Simulation summary

## tantalum monophosphide (P-62m)
SevenNet-0 (machine-learned potential) results
remark: doubtful: it relaxed to a cell whose proportions differ from the given one's by over 8%
unit-cell volume: 103.2 Å³
number of atoms in the cell: 6

## O9Po3Te (R-3)
r²SCAN+rVV10 results
unit-cell volume (hexagonal axes): 1062 Å³
number of formula units Z: 6
volume per atom: 13.61 Å³

## Ge3Sn2 (C2/m)
PBEsol results
cell volume (20 atoms): 546.1 Å³

## BCu2GaSe2Te2 (C2)
PBEsol+D3(BJ) results
unit cell volume (Z = 2): 332.2 Å³
volume per atom: 20.76 Å³

## HgS2Se2Zn3 (P3m1)
Stillinger-Weber (force field) results
conventional cell volume (8 atoms): 180.5 Å³

## Au2Cs2KP2Rb (Pm)
PBEsol results
volume of the unit cell: 250.6 Å³
number of formula units Z: 1

## ZrMoP2 (Imm2)
r2SCAN results
unit cell volume: 131.1 Å³
number of formula units Z: 2
volume per atom: 16.39 Å³

## Ba2FIO (Cmme)
r²SCAN+rVV10 results
unit cell volume (Z = 4): 558.4 Å³

## NaCl-type gallium(II) telluride
r²SCAN+rVV10 results
volume of the conventional unit cell (Z = 4): 197.7 Å³

## Au2AlBSe4 (I-4)
r2SCAN results
unit cell volume: 343.8 Å³
number of atoms in the cell: 16

## niobium monophosphide (I41md)
MACE-MPA-0 (machine-learned potential) results
cell volume: 124.3 Å³
number of atoms in the cell: 8

## cubic rubidium lead tribromide (Pm-3m)
PBEsol results
volume of the unit cell (5 atoms): 202.3 Å³

## NbPt (Pmma)
HSE06 results
unit-cell volume: 64.07 Å³
number of formula units Z: 2

## GeC3 (P-4m2)
PET-OMAD-S (machine-learned potential) results
unit cell volume: 34.10 Å³
number of atoms in the cell: 4

## B2 AlIr (Pm-3m)
PBEsol results
unit cell volume: 26.72 Å³
number of atoms in the cell: 2

## CuMoSi (P4/nmm)
r2SCAN results
conventional cell volume (6 atoms): 78.72 Å³
volume per atom: 13.12 Å³

## GaIO6Zn (P321)
r²SCAN+rVV10 results
conventional cell volume (Z = 3): 283.8 Å³
volume per atom: 10.51 Å³

## AlB2Fe2 (Pbam)
r2SCAN results
unit-cell volume: 177.6 Å³
number of atoms in the cell: 20

## alpha-Ti (P63/mmc)
PBE results
volume of the unit cell (2 atoms): 34.59 Å³
volume per atom: 17.29 Å³

## Hg4MgS4Se (R3m)
HISS results
volume of the unit cell (hexagonal axes, 30 atoms): 765.2 Å³

## wurtzite gallium(III) arsenide
GFN1-xTB (tight binding) results
conventional cell volume (Z = 2): 96.25 Å³

## Sc4SbTe3S (Cm)
r2SCAN results
unit cell volume: 470.4 Å³
number of formula units Z: 2

## In3Rh4V4Zn (I4mm)
optPBE-vdW results
cell volume (Z = 2): 398.7 Å³

## CdMnSn (P4/nmm)
rVV10 results
remark: not the ground state
unit-cell volume: 128.2 Å³
number of formula units Z: 2
volume per atom: 21.36 Å³

## PbSeSnTe (P4mm)
PBEsol results
cell volume: 239.8 Å³
number of formula units Z: 2
volume per atom: 29.97 Å³

## CuHf2N (P63/mmc)
r2SCAN results
conventional cell volume (8 atoms): 119.0 Å³

## MnV2 (I4/mmm)
r²SCAN+rVV10 results
volume of the unit cell: 72.26 Å³
number of formula units Z: 2

## Ca2CrO6Os (R3)
r2SCAN results
volume of the unit cell (hexagonal axes): 369.0 Å³
number of atoms in the cell: 30

## Bi2HgSn (R3m)
PBE results
volume of the conventional unit cell (hexagonal axes): 480.9 Å³
number of atoms in the cell: 12

## H2Si2O3 (P321)
r2SCAN results
unit-cell volume (Z = 1): 107.0 Å³
volume per atom: 15.28 Å³

## WMoS2Se2 (Cm)
PBE+D3(BJ) results
cell volume V: 223.2 Å³
number of formula units Z: 2

## B12Cr2V3 (P6/mmm)
r2SCAN results
cell volume V: 134.0 Å³
number of atoms in the cell: 17